DFT results

With PET-OMat-S (machine-learned potential), we obtain for the (11-20) surface of ScAlN2 [P3m1] (8.3 Å film) a specific surface energy of 1.4 J/m².
Calculations on the Ge2 Si1 Sn1(101) surface [I-42d] with DFT-r2SCAN yield a specific surface energy of 1.1 J/m².
With DFT-r2SCAN, we obtain for the (112) surface of Cs3W2Si2N8 [P-4m2] a specific surface energy of 0.9 J/m².
Calculations on the Ga16 Pt1 Se16 Sr7 Te16(101) surface [P2] with DFT-r2SCAN yield a specific surface energy of 0.2 J/m².